Computed values

formula & symmetry & case & theory & result \\
\hline
La₂AgIn & Fm3̄m, #225 & - & r2SCAN meta-GGA & mean Bader atomic volume of lanthanum 25.9 Å3; mean Bader atomic volume of silver 30.6 Å3; mean Bader atomic volume of indium 36.9 Å3 \\
P21/c As2Se3(010) on F-43m BeS(110) & - & - & r²SCAN+rVV10 & work of interfacial separation 0.24 J m-2; minimum atom–atom distance between film and substrate 3.23 Å; interface dipole -0.10 eV \\
PrP & Fm-3m & electrons & HSE06 hybrid DFT & Seebeck coefficient at 900 K and a carrier concentration of 1e+18 cm⁻³ -8 μV/K; Seebeck coefficient at 900 K and a carrier concentration of 1e+19 cm⁻³ -9 μV/K; Seebeck coefficient at 900 K and a carrier concentration of 1e+20 cm⁻³ -19 μV/K; Seebeck coefficient at 900 K and a carrier concentration of 1e+21 cm⁻³ -47 μV/K \\
Pd₂Pt & P3̄m1, #164 & - & r2SCAN meta-GGA & elastic constant C11 313 GPa; elastic constant C12 167 GPa; elastic constant C13 153 GPa; elastic constant C33 309 GPa; elastic constant C44 48.5 GPa; elastic constant C14 -22.8 GPa \\